- triclinic Au4V3Nb5 [P1, #1]: r2SCAN meta-GGA average bond length from Nb to its 10 closest atoms 2.825 angstrom